[r²SCAN with HSE06 band edges] Sr2YAg5S6 (C2/m), Y vacancy, in the growth that favours it most (remark: further charges may be stable): ΔHf (EF = E_VBM + Eg/2) = 0.62 eV
[r2SCAN] Hg₂MoO₆Se (Pbcm): average partial charge on mercury by Bader partitioning = 0.69 e, average partial charge on molybdenum by Bader partitioning = 2.80 e, average partial charge on selenium by Bader partitioning = 2.09 e, average partial charge on oxygen by Bader partitioning = -1.04 e
[r2SCAN] RaAu2O4 (I41/a): electron occupation of the 5d subshell per gold atom = 8.8, occupied Au 5d band centre relative to the VBM = -4.02 eV, electron occupation of the 2p subshell per oxygen atom = 5.0, occupied O 2p band centre relative to the VBM = -2.96 eV
[r2SCAN] (001)-oriented Cu₂LaSi₂ surface (I4/mmm), top layer half a layer of La, then Si: electron work function = 2.48 eV
[r2SCAN] Al₂Cu₂Pd₂TiMg (P4̄m2): ratio of absorption cross-section to particle volume for a small sphere suspended in water at wavelengths of 400 to 700 nm = 13 μm²/μm³, ratio of absorption cross-section to particle volume for a small sphere suspended in water at wavelengths of 700 to 1350 nm = 6.6 μm²/μm³
[r²SCAN+rVV10] CoMn₃ (Fm3̄m): N(E) within ~0.2 eV of EF = 0.793 states/eV per atom, average vF = 2.315 10⁵ m/s, degree of spin polarisation around EF = -41.25 %, largest local magnetic moment (spin contribution) = 3.839 Bohr magnetons
[r2SCAN] AgGeTeO₆ (C2/c) (remark: without LO-TO splitting): highest Γ-point phonon frequency = 714 cm^-1
[HISS] Sc₂GeSe (R3̄m), +1.12% shear strain between [0001] and [1-100]: lowest zone-center optical phonon frequency (negative if imaginary) = 136.5 cm^-1
[r²SCAN with HSE06 band edges] Mg₂SrS₃ (P3̄m1), V_Sr defect (remark: further charges may be stable): luminescence band width at 300 K for capture of an electron by the defect with charge +2 = 0.68 eV
[r²SCAN+rVV10] C₈H₂₂N₈NiO₁₀ (P1̄): E(VB) − E(VB−1) in the spin channel of the valence-band maximum = 0.11 eV, absolute VBM↑–VBM↓ separation = 0.02 eV
[r2SCAN] Sn₃YLa₄ (I4/mcm): theoretical E_gap with SO coupling = 0.00 eV
[r2SCAN] PtSm₂BaO₅ (P4/mbm): Ba root mean square displacement (1D RMSD) at 0 K = 0.038 Å, Sm root mean square displacement (1D RMSD) at 0 K = 0.031 Å, Pt root mean square displacement (1D RMSD) at 0 K = 0.027 Å, O root mean square displacement (1D RMSD) at 0 K = 0.060 Å
[r²SCAN+SOC] Ge₃As₂Se₆ (R3̄m) (remark: The undoped crystal's own electrons and holes change the coefficient by 10 μV/K or more up to 10¹⁹ per cm³ at 600 K and up to 10²⁰ at 900 K, and the second set's often at heavier doping and lower temperature too. Those values hang on the gap, and on giving electrons and holes the same relaxation time. r2SCAN usually makes a gap too narrow. HSE06 gives these bands a gap of 0.54 eV): thermopower S (undoped, a direction, 300 K) = -14 μV K⁻¹, thermopower S (undoped, a direction, 900 K) = -7 μV K⁻¹
[r2SCAN] Al₃AgCa₃Ge₂ (P6̄2m): wavelength at the reflectance minimum = 700 nm, dip reflectivity R_dip = 49 %
[HSE06+SOC] GaSrSbO₅ (C2/c), conduction-band electrons: Seebeck coefficient at 600 K and a carrier concentration of 1e+18 cm⁻³ = -447 μV K⁻¹, Seebeck coefficient at 600 K and a carrier concentration of 1e+19 cm⁻³ = -254 μV K⁻¹, Seebeck coefficient at 600 K and a carrier concentration of 1e+20 cm⁻³ = -93 μV K⁻¹
[r²SCAN+SOC] Ga₄La₃Cl (I4/mcm), holes (remark: The undoped crystal's own electrons and holes change the coefficient by 10 μV/K or more up to 10²¹ per cm³ at 300 K, up to 10²¹ at 600 K and up to 10²¹ at 900 K, and the second set's often at heavier doping and lower temperature too. Those values, of which some even have their sign reversed, hang on the overlap, and on giving electrons and holes the same relaxation time. r2SCAN can close a real gap. HSE06 gives these bands no gap): Seebeck coefficient at 900 K and a carrier concentration of 1e+18 cm⁻³ = 3 μV K⁻¹, Seebeck coefficient at 900 K and a carrier concentration of 1e+19 cm⁻³ = 3 μV K⁻¹, Seebeck coefficient at 900 K and a carrier concentration of 1e+20 cm⁻³ = 2 μV K⁻¹, Seebeck coefficient at 900 K and a carrier concentration of 1e+21 cm⁻³ = 0 μV K⁻¹
[r2SCAN] (112̄0)-oriented sodium metathioborate surface (R3̄c), top layer Na₂S, then S, from the bulk band edges: surface EA = 1.81 eV
[r²SCAN with HSE06 band edges] Bi2Si2O7 (C2/m), interstitial O, in the growth that favours it most: formation energy at the VBM for charge state +2 = 2.88 eV, formation energy at the VBM for charge state +1 = 1.91 eV, formation energy at the VBM for charge state 0 = 2.27 eV, formation energy at the VBM for charge state -1 = 3.53 eV, formation energy at the VBM for charge state -2 = 4.80 eV
[PBEsol] MoZrN (Pmn2₁): polycrystalline longitudinal elastic wave velocity vl = 7.001 km/s, shear sound speed (polycrystalline) = 3.838 km/s, θD from elastic constants = 535.5 K
[r²SCAN+U] Sr2BiCrO6 (C2/m): electron density-of-states effective mass = 0.50 m0, electron effective density of states (Nc) at 300 K = 9e+18 per cm³, energy separation to the next conduction band of the same spin = 2.95 eV, energy offset to the CBM of the other spin channel = 0.05 eV, mh* = 2.5 m0, hole density-of-states effective mass = 1.7 m0
[HSE06+SOC] barium zirconate (I4/mcm), conduction-band electrons: peak τ-scaled power factor σS²/τ at 300 K under the constraint abs(S) ≥ 100 μV K⁻¹ = 12 ×10¹⁰ W/(m K² s)
[r²SCAN+U] lithium manganese phosphate (Cc): theoretical Eg = 4.08 eV
[PET-MAD-S 1.6 (machine-learned potential)] GaYCaSi (Amm2): bulk modulus B0 = 60 GPa
[r²SCAN+U] TiCr₃La₃BaO₁₂ (Pmmm): electron mass parallel to the a-axis = 1.3 m0
[r2SCAN] Y8RuAl3 (P63mc): average partial charge on yttrium by Bader partitioning = 1.27 e, average partial charge on ruthenium by Bader partitioning = -3.23 e, average partial charge on aluminum by Bader partitioning = -2.32 e
[AM05] BaLaZn4 (P6/mmm) (remark: without LO-TO splitting): highest Γ-point phonon frequency = 190 cm^-1
[r2SCAN] Na2Y2O(BO3)2 (P21/c), (101) surface: E_surf = 0.99 J m⁻²
[r²SCAN+rVV10] LaCuBi2 (P4/nmm): electron occupation of the 5d subshell per lanthanum atom = 2.2, electron occupation of the 4f subshell per lanthanum atom = 0.2, normalized first moment of the occupied La 4f projected density of states about EF = -1.49 eV, electron occupation of the 3d subshell per copper atom = 9.8, normalized first moment of the occupied Cu 3d projected density of states about EF = -3.12 eV, electron occupation of the 6s subshell per bismuth atom = 1.7
[PBEsol] SnLa₄Se₃ (I4/mmm), -0.8% uniaxial strain along [100]: N(E) within ~0.2 eV of EF = 0.451 states/eV per atom, strain energy per atom = 0.962 meV per atom, σ (uniaxial, tension positive) = -1.365 GPa
[HSE06] CuPdRh₆ (C2/m), C2/m order with 83% unlike pairs (remark: doubtful: it includes the strain energy of another functional's geometry): total energy with respect to the C2/m configuration with 50% unlike-atom pairs = -4.526 meV per atom
[r2SCAN] Er3FeGe3 (Cmcm): average partial charge on erbium by Bader partitioning = 1.46 e, average partial charge on iron by Bader partitioning = -0.25 e, average partial charge on germanium by Bader partitioning = -1.38 e
[revPBE+D3] C15 Rh₂La: formation energy from the elements = -0.67 eV atom⁻¹